Task: estimate the DFT-r2SCAN result for Nb₈Cu₂O₂₁ (No. 12).
Answer: unit cell volume 682.0 Å³ and number of atoms in the cell 62

Task: estimate the DFT-r2SCAN result for Tl₂SbBi (No. 122).
Answer: unit cell volume 629.0 Å³ and number of formula units Z 4

Q: What does Stillinger-Weber (force field) give for Zn₄SSeTe₂ (No. 25)?
A: The unit cell volume is 199.5 Å³ and the number of formula units Z is 1.

Q: What does SevenNet-l3i5 (machine-learned potential) give for MnNi7 (Fm-3m)?
A: The unit cell volume (Z = 4) is 350.7 Å³ and the volume per atom is 10.96 Å³.